{"compound": "AlSn2Bi", "space_group": "R3m", "method": "r2SCAN+rVV10", "volume of the unit cell (hexagonal axes) [Å³]": 402.7, "number of formula units Z": 3, "volume per atom [Å³]": 33.56}
{"compound": "GaSb₂", "space_group": "Pa3̄, No. 205", "method": "r2SCAN meta-GGA", "unit-cell volume (Z = 4) [Å³]": 318.1, "volume per atom [Å³]": 26.51}
{"compound": "Sr₂BaO₃", "space_group": "C2/m, No. 12", "method": "DFT (PBEsol)", "unit cell volume [Å³]": 433.7, "number of formula units Z": 4}
{"compound": "TcBi₁₄PbAs₈S₁₂", "space_group": "Cm, No. 8", "method": "r2SCAN+rVV10", "unit cell volume [Å³]": 1877, "number of formula units Z": 2, "volume per atom [Å³]": 26.07}
{"compound": "Cs3MgCl5", "space_group": "I4/mcm", "method": "SevenNet-l3i5+D3(BJ) (machine-learned potential)", "unit cell volume [Å³]": 1250, "number of atoms in the cell": 36}
{"compound": "PtSrAs", "space_group": "Fdd2, No. 43", "method": "mBEEF", "volume of the conventional unit cell (Z = 8) [Å³]": 553.3, "volume per atom [Å³]": 23.05}
{"compound": "Zn₄CdTe₅", "space_group": "R3m, No. 160", "method": "DFT (PBEsol)", "cell volume V (hexagonal axes) [Å³]": 874.2, "number of formula units Z": 3}
{"compound": "anatase TiO₂", "method": "r2SCANh", "unit cell volume (12 atoms) [Å³]": 135.6}